DFT results

## As2Ca2Cd [Cmc2_1, #36]
DFT-r2SCAN results
hole Fröhlich coupling constant: 0.75
Fröhlich α for electrons: 0.46

## Li2O [Fm-3m, #225]
DFT-r2SCAN results
hole Fröhlich coupling constant: 4.2
Fröhlich α for electrons: 1.9

## B-O5Ta2
DFT-r2SCAN results
hole Fröhlich coupling constant: 4.2
Fröhlich α for electrons: 3.4